Simulation summary

Crystal	Symmetry	Case	Theory	Remark	Substitution energy E_sub [eV]
CrMn₃S₆	R-3, rhombohedral	substitutional Pb on the Mn site (site 2 of 2), sublattice concentration 1/9	DFT (LDA)	doubtful: it includes the strain energy of another functional's geometry	1.92
BiNbO₄	P-1, triclinic	substitutional Be on the Bi site (6-fold site), sublattice concentration 1/4	TM	doubtful: it includes the strain energy of another functional's geometry	0.07
FeNiAs	P-62m	Pt substituting for Ni, 1 in 9	MACE-MPA-0 (machine-learned potential)	not the ground state	0.37
β-Nb₂C	-	substitutional Rh on the Nb site, sublattice concentration 1/18	DFT (PBEsol)	-	1.01